First-principles data

Q: What does vdW-DF2 give for MgPd4Cu4 (I4/mmm) (remark: doubtful: it includes the strain energy of another functional's geometry)?
A: The ΔH_f is -0.17 eV atom⁻¹.